DFT results

| Crystal | Symmetry | Functional | Remark | B/G | Longitudinal speed of sound [km s⁻¹] | Transverse elastic wave velocity v_t [km s⁻¹] | Debye velocity [km s⁻¹] | Debye temperature θ_D [K] | Minimum lattice thermal conductivity κ_min [W/m·K] |
|---|---|---|---|---|---|---|---|---|---|
| Cs2GaSb2 | Pnma, orthorhombic | r2SCAN+rVV10 | - | 1.76 | 2.52 | 1.43 | 1.59 | 137 | 0.25 |
| CrHfNbO6 | P42nm | r2SCAN+U | - | 2.09 | 7.37 | 3.99 | 4.45 | 588 | 1.7 |
| Hf2NbCo2 | Immm, orthorhombic | r²SCAN | metallic, and in good metals electrons carry most of the heat | 3.48 | 4.53 | 2.07 | 2.33 | 273 | 0.75 |
| Ba6SrMg5 | Immm, orthorhombic | r²SCAN | metallic, and in good metals electrons carry most of the heat | 1.77 | 2.84 | 1.61 | 1.79 | 151 | 0.27 |
| ZrTaW4 | F-43m, cubic | r²SCAN | metallic, and in good metals electrons carry most of the heat | 2.42 | 4.96 | 2.56 | 2.87 | 327 | 0.82 |
| Rh7Pt5 | C2/m, monoclinic | r²SCAN | metallic, and in good metals electrons carry most of the heat | 2.23 | 5.22 | 2.77 | 3.09 | 379 | 1.0 |
| PdHfF6 | P-31c, trigonal | r²SCAN | - | 1.54 | 3.28 | 1.94 | 2.15 | 262 | 0.67 |
| Bi3AlS6 | Cmc2_1, orthorhombic | r2SCAN+rVV10 | - | 3.01 | 3.89 | 1.87 | 2.10 | 215 | 0.50 |
| C4H4CuN4O6 | Pmna | r2SCAN+rVV10 | - | 2.09 | 4.57 | 2.47 | 2.76 | 378 | 1.1 |
| monoclinic Mo8O23 | P2/c, monoclinic | r2SCAN+U | - | 2.00 | 6.13 | 3.36 | 3.75 | 459 | 1.2 |
| FePdOTe | P4/nmm, tetragonal | r²SCAN | metallic, and in good metals electrons carry most of the heat | 3.31 | 3.98 | 1.85 | 2.08 | 241 | 0.65 |
| Mn4AuS8 | F-43m, cubic | r²SCAN | metallic, and in good metals electrons carry most of the heat | 2.58 | 4.69 | 2.37 | 2.66 | 297 | 0.74 |